First-principles data

[r²SCAN] WNi2Si3 (Pmc21): unit cell volume (12 atoms) = 153.7 Å³